Calculations on tetragonal La9Ru4In5 [I4/mmm, #139] with DFT-r2SCAN yield an average QTAIM charge of La of 1.10 e, an average QTAIM charge of Ru of -1.36 e and an average QTAIM charge of In of -0.89 e. Calculations on monoclinic C6H8O6 [P21, #4] with r²SCAN+rVV10 yield an E_above_hull of 219 meV/atom, an atomization energy per atom of 4.73 eV per atom and a density of 1.87 g/cm^3. With DFT-r2SCAN, we obtain for Rb2NiPu3O12 [R-3m] an electron DOS effective mass of 4.3 m0, a conduction band effective density of states N_c at room temperature of 2.2e+20 per cm³, a gap to the next-higher conduction band in the same spin channel of 0.02 eV, an exchange splitting between the conduction band minima of the two spin channels of 0.35 eV, a hole effective mass m_p* of 2.3 m0 and a hole density-of-states effective mass of 1.3 m0. With DFT-r2SCAN, we obtain for tetragonal ScPt2Cu [P4/mmm, #123] a magnitude of C_Q(Cu) of 14.1 MHz and a position of the highest-frequency peak in the copper NQR spectrum of 7.04 MHz. With DFT-r2SCAN, we obtain for Ni2Au2In [P4/mbm] a smallest nickel–nickel separation d_min of 2.37 Å, a minimum nickel–indium bond distance d_min of 2.56 Å and a minimum nickel–gold bond distance d_min of 2.65 Å. Calculations on electrons in Sr3Al4O9 [P-1] with HSE06+SOC yield a thermopower S with 1e+18 carriers/cm³ at 600 K of -474 μV K⁻¹, a thermopower S with 1e+19 carriers/cm³ at 600 K of -280 μV K⁻¹ and a thermopower S with 1e+20 carriers/cm³ at 600 K of -110 μV K⁻¹. With r²SCAN+SOC, we obtain for C7H6Cl2N2O [P21/c] a spin splitting of the valence band of 0.00 meV, a valence-band spin-splitting coefficient α of 0.00 eV Å, a conduction band spin-splitting energy of 0.00 meV and a conduction-band spin-splitting coefficient α of 0.00 eV Å. Calculations on amorphous Al2O3–Y2O3–SiO2 (46.7 mol% Al2O3, 20 mol% Y2O3, 33.3 mol% SiO2) with DFT-r2SCAN (remark: a learned potential made the glass) yield a static dielectric constant ε_0 of 9.28. With r²SCAN+U, we obtain for triclinic barium nickel pyrophosphate (BaNiP2O7) [P-1, #2] an atomic volume of 13.0 A^3/atom. With r²SCAN+SOC, we obtain for the Ar_i⁰ defect in rhombohedral AuAlS2 [R-3m, #166] (supercell size: 64 atoms, reference: pure elements) (remark: doubtful: it includes the strain energy of another functional's geometry) a formation enthalpy of 2.65 eV. With r²SCAN+SOC, we obtain for tetragonal Sr2AgCuO4 [P4/mmm, #123] (remark: The undoped crystal's own electrons and holes change the coefficient by 10 μV/K or more up to 10²¹ per cm³ at 300 K, up to 10²¹ at 600 K and up to 10²¹ at 900 K, and the second set's often at heavier doping and lower temperature too. Those values hang on the overlap, and on giving electrons and holes the same relaxation time. r2SCAN can close a real gap. HSE06 gives these bands no gap) an intrinsic a-axis thermopower at room temperature of 7 μV K⁻¹, an intrinsic a-axis thermopower at 600 K of 13 μV K⁻¹, an intrinsic a-axis thermopower at 900 K of 18 μV K⁻¹, a c-axis Seebeck coefficient α_c (undoped, T = 300 K) of -4 μV K⁻¹, a c-axis Seebeck coefficient α_c (undoped, T = 600 K) of -2 μV K⁻¹ and a c-axis Seebeck coefficient α_c (undoped, T = 900 K) of 2 μV K⁻¹. With DFT-r2SCAN, we obtain for Li2MnSnS4 [Pc] a computed direct band gap of 2.32 eV and a computed band gap including spin-orbit coupling of 2.30 eV. With DFT-r2SCAN, we obtain for Mg3IrO6 [R-3] a computed direct band gap of 0.79 eV. With MACE-MPA-0 (machine-learned potential), we obtain for trigonal GaAlAs2 [P-3m1, #164] an atomic volume of 19.1 A^3/atom. Calculations on a neutral Nb vacancy in NbV4In [F-43m] (24-atom cell) with DFT-PBEsol yield a density of states N(E) averaged over approximately E_F ± 0.4 eV of 1.162 states/eV per atom. Calculations on rhombohedral Ba2CoIrGa6 [R-3m, #166] with DFT-r2SCAN yield a density of states at the Fermi level of 0.26 per eV per atom. With r²SCAN+U, we obtain for monoclinic titanium borate (TiBO3) [C2/c, #15] a μ_Ti of 0.75 Bohr magnetons. With r²SCAN+U, we obtain for Sr4MgFe3O12 [Im-3m] an interband contribution to ε_2 at 0.5 eV of 15, an interband contribution to ε_2 at 0.75 eV of 5.9, an interband contribution to ε_2 at 1 eV of 3.3, an interband contribution to ε_2 at 1.25 eV of 2.9, an interband contribution to ε_2 at 1.5 eV of 2.7 and an interband contribution to ε_2 at 2 eV of 3.1. With r²SCAN+rVV10, we obtain for chalcopyrite TlCuS2 [I-42d] a bulk modulus B of 68 GPa. With DFT-r2SCAN, we obtain for tetragonal Ca5PdGa2 [I4/mcm, #140] a plasma frequency of 2.33 eV, a root mean square (RMS) electron velocity on the Fermi surface of 3.00 ×10⁵ m/s, a resistivity–mean free path product (ρλ) of 30.0 ×10⁻¹⁶ Ω m², a ħω_p,min of 2.28 eV, a maximum plasma frequency of 2.43 eV and a product of bulk resistivity and mean free path (ρ_0λ) along the optimal axis of 28.5 ×10⁻¹⁶ Ω m². Calculations on Ag(O2)F [Cmcm] with r²SCAN+rVV10 yield a shear modulus of 8.7 GPa, a Young's modulus E of 22.4 GPa, a negative ratio of transverse to axial strain of 0.28, a density of 5.09 g/cm^3, a bulk modulus (K) of 15.2 GPa and a universal anisotropic index of 5.3. With PET-OMat-S (machine-learned potential), we obtain for orthorhombic In6PSb5 [C222, #21] a lowest zone-centre optic mode frequency (negative when imaginary) of 36.28 cm⁻¹. Calculations on tetragonal Co3FeAl4 [P4/mmm, #123] with PBEsol+DMFT yield a largest local d moment surviving at long times in the paramagnet of 0.484 Bohr magnetons, a highest instantaneous on-site magnetic moment of the d electrons of 1.686 Bohr magnetons and an effective mass enhancement of 1.521. Calculations on monoclinic Ba4GaBi [C2/c, #15] with DFT-r2SCAN yield an average QTAIM charge of Ba of 0.96 e, an average QTAIM charge of Ga of -1.87 e and an average QTAIM charge of Bi of -1.96 e. With DFT-r2SCAN, we obtain for monoclinic Tb3Co2Ge4 [C2/m, #12] a plasma frequency of 2.17 eV, a root mean square (RMS) electron velocity on the Fermi surface of 2.74 ×10⁵ m/s, a resistivity–mean free path product (ρλ) of 31.2 ×10⁻¹⁶ Ω m², a ħω_p,min of 1.67 eV, a maximum plasma frequency of 2.53 eV and a product of bulk resistivity and mean free path (ρ_0λ) along the optimal axis of 24.0 ×10⁻¹⁶ Ω m². With DFT-r2SCAN, we obtain for cubic W3Mo [Fm-3m, #225] an energy below which phonons contribute half of the electrical resistivity at 77 K of 20 meV. With DFT-r2SCAN, we obtain for rhombohedral InNb3(PO4)6 [R3, #146] an E_above_hull of 0.0 meV/atom, an atomization energy per atom of 5.79 eV per atom and a density of 3.28 g/cm^3. With DFT-r2SCAN, we obtain for the 193Ir Mössbauer spectrum of Co5IrPt6 [Immm] an isomer shift (IS) at the Ir site relative to Ir metal of -0.27 mm/s. Calculations on cubic MnCoNiTl [F-43m, #216] with DFT-HSE06 yield a bulk modulus B of 95 GPa. With r²SCAN+rVV10, we obtain for monoclinic Ba2HOAt [C2/m, #12] (evaluated at temperature T = 300 K) a lattice thermal conductivity (k_L) of 1.4 W/m-K, an isotopically pure κ_ph of 1.4 W/m-K, a lattice thermal conductivity including grain-boundary scattering (100 nm grains) of 1.1 W/m-K, a phonon thermal diffusivity of 1.2 mm²/s, a volumetric heat capacity at constant volume of 1.19 MJ/(m³ K) and a mode-heat-capacity-weighted average anharmonic linewidth as a percentage of frequency of 2.5. Calculations on vanadium aluminum carbide MAX phase with HISS yield an atomic volume of 11.4 A^3/atom. Calculations on D022 tantalum trialuminide with DFT-HSE06 yield an a-axis lattice constant of 3.835 Å and a lattice constant c of 8.526 Å. Measurements on it find a = 3.85 Å (TiAl3 type (DO22)).